La$_{2}$Ag$_{3}$Zn$_{4}$Al intermetallic in P-4m2
functional: DFT (r2SCAN)
distance between the nearest silver and zinc atoms: 2.59 Å
distance between the nearest zinc and aluminum atoms: 2.61 Å
distance between the nearest lanthanum and zinc atoms: 3.32 Å